compound	space group	case	theory	result
ZrTa$_2$Al$_4$	I4/mmm	-	HSE06	calculated band gap 0.0 eV
ZrCu$_6$Al$_6$	Immm	-	r²SCAN	wavelength (dip in reflectance) 410 nm; reflectance (dip in reflectance) 51 %
LiPtAl$_2$	Fm-3m	-	r²SCAN	colour CIELAB (L*) 69; colour CIELAB (a*) 48; colour CIELAB (b*) 26; colour CIELAB (C*) 55
Ga$_2$TiO$_5$	C2/c	-	r²SCAN	nearest neighbours (Ga–O) 1.86 Å; nearest neighbours (Ti–O) 1.93 Å
K$_2$SiC$_{23}$N(PF$_6$)F$_6$	Pm	-	r2SCAN+rVV10	calculated band gap 0.2 eV
V15Co	Cmmm	neutral V vacancy (site 2 of 7), 32-atom cell, Co-rich	r²SCAN	defect formation energy 3.0 eV
spinel Co$_3$O$_4$	-	-	r2SCAN+U	net moment 0.0 μB/atom
BaCd2	Imma	-	r²SCAN	root mean square Fermi speed 0.41 ×10⁶ m/s; coupling weighted logarithmic mean phonon energy 5.3 meV; coupling weighted root mean square phonon energy 7.1 meV; lambda times mean square phonon energy 25 meV²; phonon energy below which half of lambda lies 6.1 meV; highest phonon energy 14 meV